First-principles data

r²SCAN predicts that Sr2PdAmO6 (P21/c) has a magnetic moment at the Pd site of 0.11 μB and a magnetic moment at the Am site of 4.45 μB. r2SCAN+U+rVV10 predicts that K2VI4Br2 (C2/m) has a magnetic moment at the V site of 1.16 μB and a magnetic moment at the Br site of -0.07 μB. r2SCAN+rVV10 predicts that orthorhombic Rb₂ReS₄ (Pnma) has a magnetic moment at the Re site of 0.45 μB. r²SCAN predicts that tetragonal ScFePd₆ (P4/mmm) has a magnetic moment at the Sc site of -0.05 μB and a magnetic moment at the Fe site of 3.59 μB. r²SCAN gives monoclinic Fr₂Rb₃F₆ (C2/m) a magnetic moment at the Fr site of 0.05 μB. r²SCAN gives trigonal Ba₃Y₂TcO₉ (P-3m1) a magnetic moment at the Tc site of 0.55 μB. r²SCAN gives orthorhombic Sr₂MgIn (Cmcm) a magnetic moment at the Sr site of 0.07 μB. r²SCAN gives NaCdZnF6 (P42nm) a magnetic moment at the Cd site of 0.09 μB and a magnetic moment at the Zn site of 0.22 μB. r2SCAN+U gives trigonal TlPbCeCl₆ (P-31c) a magnetic moment at the Ce site of 0.99 μB.